DFT results

HfMn$_{2}$As$_{2}$ (hafnium manganese arsenide) (space group I4/mmm) by RPA@r2SCAN => ΔH$_{f}$ -0.28 eV per atom
KF (potassium fluoride) (space group Fm$\bar{3}$m), temperature: 300 K by r²SCAN => frequency below which phonons contribute 50% of κ$_{L}$ in 100 nm grains 99 cm-1, frequency below which phonons contribute 90% of κ$_{L}$ in 100 nm grains 157 cm-1
β-Si$_{3}$N$_{4}$, B replacing Si next to O replacing N ($\mathrm{B_{Si}}$–$\mathrm{O_{N}}$) by HSE => metastable ε(0/-1) − E$_{v}$ 5.62 eV, metastable E$_{c}$ − ε(0/-1) 0.16 eV, metastable ε(-1/-2) − E$_{v}$ 4.55 eV, metastable E$_{c}$ − ε(-1/-2) 1.22 eV
TiTe$_{2}$O$_{6}$ (space group P2$_{1}$/c) by r²SCAN => static dielectric constant ε$_{0}$ 24.7
delafossite InAgO$_{2}$, free holes by HSE06 + spin-orbit coupling => S (900 K, doping 1e+18 cm⁻³) 821 μV K⁻¹, S (900 K, doping 1e+19 cm⁻³) 623 μV K⁻¹, S (900 K, doping 1e+20 cm⁻³) 425 μV K⁻¹, S (900 K, doping 1e+21 cm⁻³) 225 μV K⁻¹
ScNb2Rh9 (space group P4/mmm) by r²SCAN (remark: metallic, and in good metals electrons carry most of the heat) => B/G ratio 1.79, longitudinal sound velocity v$_{L}$ 6.23 km s⁻¹, transverse speed of sound 3.53 km s⁻¹, mean sound velocity v$_{m}$ 3.92 km s⁻¹, θ$_{Debye}$ 478 K, minimum lattice thermal conductivity 1.2 W/m-K
Pb$_{2}$CGe (space group P3m1) by HSE => theoretical bandgap 0.00 eV
Cu$_{2}$ZnO$_{4}$ (copper zinc oxide) (space group I4$_{1}$/amd), temperature: 600 K by r²SCAN => κ-weighted median phonon group velocity for transport along the least conductive direction 1.8 km s⁻¹, median phonon lifetime (heat-carrying modes, minimum-κ direction) 25 ps
KRbAl$_{2}$Si$_{2}$ (potassium rubidium aluminum silicide) (space group P4mm) by HSE12 => theoretical bandgap 0.00 eV
BiSbTe$_{3}$ (space group P2/m), Cr replacing Bi ($\mathrm{Cr_{Bi}}$), at the chemical potential limit most favorable to the defect by r2SCAN+rVV10 with HSE06 band edges => defect formation energy of the 0 charge state for E$_{F}$ at the valence band edge 0.42 eV, defect formation energy of the -1 charge state for E$_{F}$ at the valence band edge 0.94 eV
rhombohedral Ni$_{3}$C by GGA-PBEsol => ΔH$_{f}$ 0.01 eV per atom [experimental value: Ni3C (hexagonal, R-3c): formation enthalpy 36 kJ/mol (298 K)]
γ-Sr$_{2}$GeSe$_{4}$, biaxially strained by -0.75% in the (001) plane by GGA-PBEsol => static dielectric constant ε$_{0}$ 12.3
RbNa2MnI6 (space group P1) by r2SCAN+U+rVV10 => average Bader volume of Rb 30.5 Å^3, average Bader volume of Na 10.5 Å^3, average Bader volume of Mn 14.3 Å^3, average Bader volume of I 53.1 Å^3
intermetallic Ti$_{2}$VMo$_{3}$ (space group Cmmm) by r²SCAN => absorption cross section per unit volume of a small sphere in water from 400 to 700 nm 12 μm²/μm³, absorption cross section per unit volume of a small sphere in water from 700 to 1350 nm 4.3 μm²/μm³
GaMn$_{4}$C$_{2}$P (space group P$\bar{6}$m2) by r²SCAN => ΔH$_{f}$ -0.18 eV per atom
CuAl$_{2}$(101) on cubic La$_{2}$O$_{3}$(110) by r2SCAN+rVV10 (remark: this method failed a lab check: work of separation) => separation work 1.50 J/m^2